Calculations on Na2InAl (I-4m2) with PBEsol yield a cell volume V of 178.9 Å³ and a number of formula units Z of 2.